Calculated properties

When the calcium cobalt manganese oxide Ca2CoMnO6 (P21/c, monoclinic) is calculated with r²SCAN+U, the ρ_calc is 4.70 g/cc and the decomposition energy (negative if stable) is 70 meV per atom.
We ran DFT-r2SCAN on Tm2PtZn3 intermetallic (R-3m, rhombohedral) and found that its ρ_calc is 11.27 g/cc, its decomposition energy (negative if stable) is 102 meV per atom and its total DOS at the Fermi energy is 0.49 per eV per atom.